ZrTaMo4 in Cmmm, +3.6% shear strain between [010] and [001]; PBEsol+DMFT; Sommerfeld parameter γ 7.986 mJ/(mol K²)